DFT results

We ran DFT-PBEsol on rhombohedral ordered GeS0.5Te0.5 (R-3m, no. 166) and found that its crystal density is 5.699 g/cm3, its mean NN distance is 2.764 Å, its a-axis lattice constant is 3.987 Å, its unit cell dimension c is 19.36 Å and its average Ge-site bond length (6 nearest neighbors) is 2.815 Å. When Ba2PdZn3As4 (P-4m2) (no spin) is calculated with r2SCAN+rVV10, the crystal density is 6.51 g/cm3, the E_coh is 3.40 eV/atom and the electronic DOS g(EF) is 0.365 per eV per atom.